Computed values

formula, symmetry, system, method, remark, energy of nitrogen adsorption with the revised Perdew–Burke–Ernzerhof (RPBE) functional [eV]
orthorhombic In1 Ru2 Y3, Cmcm, -, RPBE, −0.70 eV on another face, -1.09
orthorhombic Ba2 Eu1 Zn2, Cmcm, (010) surface plane, RPBE, -, -0.60
hexagonal Ga1 Ge1 Sr1, P6₃/mmc, (101̄4) surface plane, RPBE, -, 0.41